Calculated properties

Sr4SiGeO8 in F222, +2.25% shear strain between [100] and [001]
functional: HSE06
remark: without LO-TO splitting
highest Γ-point phonon frequency: 889 cm^-1

titanium monoboride (001)/magnesium oxide (100)
functional: r2SCAN+rVV10 with HSE06 band edges
remark: this method failed a lab check: a barrier's change between two metals on one substrate
φBn: 2.53 eV
φBp: 4.17 eV

Sc3Ni2 in R-3
functional: r2SCAN
optical absorption per unit volume of a small spherical particle in water between 400 and 700 nm: 17 μm²/μm³
optical absorption per unit volume of a small spherical particle in water between 700 and 1350 nm: 5.5 μm²/μm³

orthorhombic Zn5Ga2Al in #55
functional: r2SCAN
average Bader charge of Zn: -0.04 e
average Bader charge of Ga: -0.29 e
average Bader charge of Al: 0.76 e

CaTi(PO4)2 in C2/c
functional: r2SCAN
mean atomic volume: 12 A^3/atom

monoclinic Ba2SrCaTe4 in #10
functional: PBEsol
reciprocal of the direction-averaged inverse hole effective mass: 0.344 mₑ
polycrystalline shear modulus in the Voigt-Reuss-Hill approximation: 19.91 GPa
Young's modulus (Voigt–Reuss–Hill average): 50.17 GPa
Poisson's ratio from the Hill-averaged bulk and shear moduli: 0.260
longitudinal wave velocity of the polycrystalline aggregate: 3.488 km/s

rhombohedral dialuminum triselenide (Al2Se3) in #167, keeping the Cr2Se3 lattice
functional: PET-OMat-S (machine-learned potential)
lowest q = 0 optical phonon frequency ν_opt (minus sign if imaginary): 105.5 cm^-1

tetragonal Pd14InGa in #123
functional: r2SCAN
ħω_p (intraband, unscreened): 4.72 eV
minimum unscreened plasma energy over polarizations: 4.38 eV
plasmonic quality factor −ε1/ε2 at 633 nm: 0.69
percentage of solar radiation absorbed by an opaque slab: 30 %
fraction of daylight transmitted by a 10-nm-thick film: 25 %
hyperbolic bandwidth: 0.00 eV